{"formula": "ZrTa3C4", "sg": "P21/m", "xc": "MACE-MPA-0 (machine-learned potential)", "cell volume (Z = 2) [Å³]": 185.2, "volume per atom [Å³]": 11.58}
{"formula": "Mn₃Cr₄LiO₁₂", "sg": "Im3̄, no. 204", "xc": "PBE+U", "cell volume (40 atoms) [Å³]": 407.6}
{"formula": "half-Heusler RhThSb", "xc": "r2SCAN", "cell volume [Å³]": 301.2, "number of atoms in the cell": 12}
{"formula": "Hf₂CO₂", "sg": "P1̄, no. 2", "xc": "r2SCAN+rVV10", "cell volume [Å³]": 974.4, "number of formula units Z": 16}
{"formula": "WPbSrO₆", "sg": "P312, no. 149", "xc": "PBEsol", "cell volume [Å³]": 135.6, "number of atoms in the cell": 9, "volume per atom [Å³]": 15.07}
{"formula": "Sn₃MgC₄N₈", "sg": "R3̄m, no. 166", "xc": "BEEF-vdW", "cell volume (hexagonal axes) [Å³]": 739.1, "number of formula units Z": 3}
{"formula": "NaLiPbSe2", "sg": "C2/m", "xc": "r2SCAN+rVV10", "cell volume (Z = 4) [Å³]": 503.8, "volume per atom [Å³]": 25.19}
{"formula": "Fr₃SbTe₃", "sg": "Pnma, no. 62", "xc": "r2SCAN+D4", "cell volume (28 atoms) [Å³]": 1484, "volume per atom [Å³]": 53.01}
{"formula": "ZnZr₂", "sg": "I4/mmm, no. 139", "xc": "vdW-DF-cx", "cell volume [Å³]": 118.7, "number of atoms in the cell": 6}
{"formula": "Pd4GeSi", "sg": "P-6m2", "xc": "PET-OMat-S (machine-learned potential)", "cell volume [Å³]": 89.25, "number of formula units Z": 1}
{"formula": "caesium hexafluoroantimonate", "sg": "R3̄, no. 148", "xc": "RPBE", "cell volume (hexagonal axes, Z = 3) [Å³]": 532.1}
{"formula": "AlPd₃PtNi₃", "sg": "C2/c, no. 15", "xc": "SevenNet-l3i5 (machine-learned potential)", "cell volume [Å³]": 437.4, "number of atoms in the cell": 32, "volume per atom [Å³]": 13.67}
{"formula": "gamma-molybdenum monocarbide", "xc": "SCAN", "cell volume (Z = 1) [Å³]": 20.62}
{"formula": "WCu₂S₂Se₂", "sg": "P2, no. 3", "xc": "rev-vdW-DF2", "cell volume [Å³]": 159.1, "number of atoms in the cell": 7}
{"formula": "AlZn₃Y₂", "sg": "Cm, no. 8", "xc": "LDA", "cell volume (12 atoms) [Å³]": 225.1}
{"formula": "Hg₃SeTe₂", "sg": "P3m1, no. 156", "xc": "OFR2", "cell volume (6 atoms) [Å³]": 196.8}
{"formula": "ScS₂", "sg": "C2/m, no. 12", "xc": "r2SCAN", "cell volume (12 atoms) [Å³]": 236.1}
{"formula": "Ga₂InN₃", "sg": "I4̄m2, no. 119", "xc": "GFN1-xTB (tight binding)", "cell volume [Å³]": 170.3, "number of atoms in the cell": 12, "volume per atom [Å³]": 14.19}
{"formula": "elemental fluorine", "sg": "P2₁/c, no. 14", "xc": "HSE06+D3(BJ)", "cell volume (4 atoms) [Å³]": 74.12, "volume per atom [Å³]": 18.53}
{"formula": "In3Ga2As4Sb", "sg": "Imm2", "xc": "PBE", "cell volume [Å³]": 579.4, "number of formula units Z": 2}
{"formula": "AlRe₂Ge", "sg": "P4mm, no. 99", "xc": "r2SCAN", "cell volume (Z = 1) [Å³]": 56.80}
{"formula": "Nb₃TaN₅", "sg": "Cm, no. 8", "xc": "r2SCAN", "cell volume [Å³]": 202.6, "number of formula units Z": 2}
{"formula": "AlCuLu₂O₅", "sg": "P6̄m2, no. 187", "xc": "r2SCAN", "cell volume [Å³]": 114.0, "number of atoms in the cell": 9}
{"formula": "SiGeCO6", "sg": "P2", "xc": "PBE", "cell volume [Å³]": 112.5, "number of atoms in the cell": 9, "volume per atom [Å³]": 12.50}